Computed values

compound; symmetry; functional; compression modulus [GPa]
WMo3Te2S6; P-6m2; r2SCAN+rVV10; 55
HgTaHS2; P-6m2; r2SCAN+rVV10; 48
CuO; I41/acd; r2SCAN+U; 167
ZnMoF5; P21/c; r2SCAN+U; 18
BaCuAuP; P4/nmm; DFT-r2SCAN; 64
GaMoO3; C2/c; r2SCAN+U; 151
TcCl3; R-3m; r2SCAN+rVV10; 16
Fe2Se3; R-3c; PET-OMat-S (machine-learned potential); 98
Pd3AuGa4; R3; DFT-r2SCAN; 138
Ta4Pt3; P6/mmm; EAM (force field); 183
Li2CuP2O7; C2/c; DFT-r2SCAN; 53
SrYGa3; Cmcm; DFT-r2SCAN; 58